Calculated properties

GeSSe (space group C2/m) / DFT-LDA / volume of the unit cell (12 atoms) 241.5 Å³
spinel CdCr2O4 / DFT (PBE) / cell volume V 652.4 Å³ / number of formula units Z 8 / volume per atom 11.65 Å³
Ga6Al2PNAs6 (space group Amm2) / r2SCAN meta-GGA / volume of the conventional unit cell 658.9 Å³ / number of formula units Z 2 / volume per atom 20.59 Å³
InNbO2 (space group R-3m) / PET-OMAD-S (machine-learned potential) / volume of the conventional unit cell (hexagonal axes, 12 atoms) 178.2 Å³
RbNaS (space group P4/nmm) / r2SCAN meta-GGA / conventional cell volume (Z = 2) 166.8 Å³
CdIn2S4 (space group I-42m) / PET-MAD-S 1.6 (machine-learned potential) / cell volume 363.4 Å³ / number of formula units Z 2
Cu2GeAs2 (space group I-42d) / MS2 / conventional cell volume 365.1 Å³ / number of formula units Z 4
C15H7BBr4F2N2 (space group C2/c) / r²SCAN+rVV10 / unit cell volume (Z = 4) 1613 Å³
As7P (space group R3m) / r²SCAN+D4 / volume of the conventional unit cell (hexagonal axes) 518.4 Å³ / number of formula units Z 3 / volume per atom 21.60 Å³
CdPbS2 (space group P4/mmm) / optB88-vdW / unit cell volume 98.05 Å³ / number of formula units Z 1
MgCuP (space group P-62m) / DFT (PBEsol) / unit-cell volume 129.2 Å³ / number of formula units Z 3
BaLaMgWO5N (space group P1) / r2SCAN meta-GGA / conventional cell volume 131.2 Å³ / number of atoms in the cell 10